First-principles data

r2SCAN+rVV10 run on AgBeBO3 [P1] finished: ρ = 5.01 g/cm³, cohesive energy = 5.69 eV atom⁻¹
DFT (r2SCAN) run on NbPSe [Immm] finished: ρ = 6.38 g/cm³, energy above the convex hull of competing phases = 57 meV per atom, cohesive energy = 4.95 eV atom⁻¹, density of states at the Fermi energy = 0.35 per eV per atom
DFT (r2SCAN) run on CsBeP [C2/m] finished: ρ = 3.50 g/cm³, energy above the convex hull of competing phases = -117 meV per atom, cohesive energy = 3.22 eV atom⁻¹
r2SCAN+U+rVV10 run on MnF6 [P-1] finished: ρ = 3.34 g/cm³
DFT (r2SCAN) run on KZn2F5 [Cmmm] finished: ρ = 4.29 g/cm³, energy above the convex hull of competing phases = 35 meV per atom, cohesive energy = 3.73 eV atom⁻¹
r2SCAN+rVV10 run on MoO3·H2O [Cmc2_1] finished: ρ = 3.77 g/cm³, energy above the convex hull of competing phases = 0 meV per atom, cohesive energy = 4.81 eV atom⁻¹ [experiment: H2MoO4 (phase not stated): density 3.112 g/cm³]
DFT (PBE) run on SrZn2 [Imma] finished: ρ = 4.99 g/cm³, energy above the convex hull of competing phases = -30 meV per atom, cohesive energy = 1.52 eV atom⁻¹, density of states at the Fermi energy = 0.62 per eV per atom
DFT (r2SCAN) run on MnAg2P2 [P-3m1] finished: ρ = 6.42 g/cm³, energy above the convex hull of competing phases = 279 meV per atom, cohesive energy = 3.13 eV atom⁻¹, density of states at the Fermi energy = 0.33 per eV per atom
r2SCAN+U run on rhombohedral LaFeO3 finished: ρ = 6.63 g/cm³, energy above the convex hull of competing phases = 6 meV per atom [experiment: LaFeO3 (orthorhombic, Pnma): density 6.63 g/cm³]
DFT (r2SCAN) run on CsRbTe2 [P-62m] finished: ρ = 3.80 g/cm³, energy above the convex hull of competing phases = 19 meV per atom, cohesive energy = 2.53 eV atom⁻¹
DFT (PBE) run on Sc3Ir2Ga3 [P-6m2] finished: ρ = 8.37 g/cm³, energy above the convex hull of competing phases = -5 meV per atom, cohesive energy = 5.16 eV atom⁻¹, density of states at the Fermi energy = 0.24 per eV per atom
DFT (r2SCAN) run on Ti2WC3 [P6_3/mmc] finished: ρ = 8.64 g/cm³, energy above the convex hull of competing phases = -12 meV per atom, cohesive energy = 7.44 eV atom⁻¹, density of states at the Fermi energy = 0.04 per eV per atom